Calculated properties

PET-OMat-S (machine-learned potential) predicts that Hf2AlAsTe2 (space group P-4m2, No. 115) has a unit cell volume of 136.0 Å³, a number of formula units Z of 1 and a volume per atom of 22.67 Å³.